Calculated properties

monoclinic CrTe₅ (P2/m, no. 10)
functional: r2SCAN
remark: the magnetic order is undecided
magnetic moment per formula unit: 0.00 μB

Cs2Na2As (R-3m)
functional: r2SCAN+rVV10
net magnetic moment: 0.00 μB per formula unit

trigonal K₂Mg₃Mo₆O₁₆ (P3̄m1, no. 164)
functional: r2SCAN
magnetic moment: 0.00 μB/formula unit

TiSi2N4 (Pnma)
functional: r2SCAN+rVV10
M_tot: 0.00 μB per formula unit